{"compound": "a-Ti–La–Si–Hf–O (15.2 at.% Ti, 7.6 at.% La, 6.9 at.% Si, 4.8 at.% Hf and 65.4 at.% O)", "method": "r2SCAN+rVV10", "remark": "a learned potential made the glass; this method failed its lab check; its conductivities tend to be low", "600 K thermal conductivity by the Allen-Feldman (AF) method [W m⁻¹ K⁻¹]": 0.914}
{"compound": "Ti₂WMoS₂Se₆", "space_group": "Pmm2", "system": "+1% (010) biaxial strain", "method": "v2-sregTM", "average DOS within approximately ±0.4 eV of the Fermi level [states/eV per atom]": 0.543}
{"compound": "half-Heusler TiCoAs", "space_group": "F4̄3m", "system": "pressure: 4 GPa", "method": "r2SCAN meta-GGA", "lattice constant a [Å]": 5.528, "theoretical density [g/cc]": 7.146, "average nearest-neighbor distance ⟨d_NN⟩ [Å]": 2.394, "shortest Co nearest-neighbour distance [Å]": 2.394, "maximum distance from Co to its first-shell neighbors [Å]": 2.394, "ΔV/V_0 [%]": -2.139}
{"compound": "Hf₃Zr₃FeSe₂", "space_group": "P6̄2m", "system": "superlattice with 1/1 periodicity", "method": "r2SCAN meta-GGA", "mean atomic volume [Å3/atom]": 19}
{"compound": "Cmcm LaRh(010) on F-43m InAs(100), fit 2", "method": "r2SCAN+rVV10", "shortest distance across the interface [Å]": 2.54, "interface dipole [eV]": -1.40}
{"compound": "Ba3Sn2P4", "space_group": "P21/c", "method": "HSE06 with spin-orbit coupling where it matters, over all directions", "conduction-band effective mass [m₀]": 0.42}
{"compound": "MgSnTeO6", "space_group": "P312", "method": "r2SCAN meta-GGA", "formation energy [eV/atom]": -1.8}
{"compound": "scheelite HoVO₄", "system": "at a temperature of 600 K", "method": "r2SCAN meta-GGA", "frequency ω at which the normalized cumulative κ_L of 100 nm grains reaches 50% [cm^-1]": 80, "frequency ω at which the normalized cumulative κ_L of 100 nm grains reaches 90% [cm^-1]": 351}
{"compound": "Rh₂NiCuAl₄", "space_group": "Amm2", "system": "pressure: 10 GPa", "method": "r2SCAN meta-GGA", "calculated energy band gap [eV]": 0.0}
{"compound": "Sc2Pd2Al3", "space_group": "C2/m", "method": "r2SCAN meta-GGA", "remark": "metallic, and in good metals electrons carry most of the heat", "B/G ratio": 2.18, "v_l [km s⁻¹]": 5.94, "transverse speed of sound [km s⁻¹]": 3.17, "Debye-averaged speed of sound [km s⁻¹]": 3.54, "θ_Debye [K]": 406, "minimum lattice thermal conductivity [W m⁻¹ K⁻¹]": 1.0}
{"compound": "AgGa3AsPSe2", "space_group": "P1", "method": "PET-OMAD-S (machine-learned potential)", "formation energy [eV/atom]": -0.4}
{"compound": "Ag₂In₂Te₃S", "space_group": "C2", "system": "F replacing Te (FTe), Wyckoff 2a (0, 0.73, 0), at the chemical potential limit that most favors the defect", "method": "r2SCAN+rVV10 with HSE06 band edges", "remark": "further charges may be stable", "formation energy (charge +1, Fermi level at VBM) [eV]": 0.75, "formation energy (charge -1, Fermi level at VBM) [eV]": 2.71}
{"compound": "Ag₂AsPSe₄", "space_group": "P1", "method": "r2SCAN+rVV10 and r2SCAN", "dominant Raman mode frequency [cm^-1]": 224, "Raman peak area percent (strongest line)": 18, "absolute Raman scattering efficiency of the strongest line [×10⁻⁹ per cm per sr]": 4300, "Raman efficiency summed over all modes [×10⁻⁹ per cm per sr]": 24000, "Tr(ε_∞)/3": 8.11}
{"compound": "Egyptian blue (CaCuSi₄O₁₀)", "method": "r2SCAN meta-GGA", "NN Si–O separation [Å]": 1.59, "NN Cu–O separation [Å]": 1.93, "NN Ca–O separation [Å]": 2.37}
{"compound": "BaTi₂O₅", "space_group": "Pnma", "system": "Ta replacing Ti (TaTi), 4c site at fractional coordinates (0.27, 0.25, 0.9), growth optimized for forming this defect", "method": "r2SCAN with HSE06 band edges", "remark": "further charges may be stable", "E_form (E_F at midgap) [eV]": -1.12}
{"compound": "OsRuAs₄", "space_group": "P2/m", "method": "r2SCAN meta-GGA", "mean atomic volume [Å3/atom]": 17}
{"compound": "In₃Al₂P₃As₂", "space_group": "Cm", "method": "vdW-DF3-opt2", "remark": "doubtful: it includes the strain energy of another functional's geometry", "formation energy [eV/atom]": -0.4}
{"compound": "Mg₂GeI₆", "space_group": "P3̄1m", "method": "r2SCAN+rVV10", "zz component of the Mg electric-field-gradient tensor in its principal axis system [×10²¹ V/m²]": 0.007, "asymmetry parameter of the electric field gradient at Mg": 0.00, "magnitude of C_Q(Mg) [MHz]": 0.034, "highest pure quadrupole resonance frequency of magnesium [MHz]": 0.010, "zz component of the Ge electric-field-gradient tensor in its principal axis system [×10²¹ V/m²]": -0.038, "asymmetry parameter of the electric field gradient at Ge": 0.00}
{"compound": "KMnVCl₆", "space_group": "P312", "method": "r2SCAN+U+rVV10", "mean atomic volume [Å3/atom]": 27}
{"compound": "Sr3Ca3As4P2", "space_group": "P-62m", "system": "holes", "method": "HSE06 + spin-orbit coupling", "S (900 K, doping 1e+18 cm⁻³) [μV/K]": -21, "S (900 K, doping 1e+19 cm⁻³) [μV/K]": 366, "S (900 K, doping 1e+20 cm⁻³) [μV/K]": 213, "S (900 K, doping 1e+21 cm⁻³) [μV/K]": 77}
{"compound": "hexagonal Ru₂B₃(101̄2) grown on tetragonal TaO₂(110)", "method": "r2SCAN+rVV10", "ideal work of separation (W_sep) [J/m2]": 2.64, "shortest distance across the interface [Å]": 2.01}
{"compound": "RuRh₄Pt₅", "space_group": "P4/mmm", "method": "r2SCAN meta-GGA", "real part of the dielectric function at 633 nm": -28, "imaginary part of the relative permittivity at 633 nm": 27}
{"compound": "NaBrF₂", "space_group": "R3̄m", "system": "pressure: 10 GPa", "method": "SCAN+rVV10", "mean atomic volume [Å3/atom]": 14}
{"compound": "ZrNiGa", "space_group": "P6₃/mmc", "method": "GGA-PBEsol", "mean atomic volume [Å3/atom]": 15}